Computed values

* Nb2Cd3Sb4 in P-43m: r2SCAN conventional cell volume (Z = 1) 263.0 Å³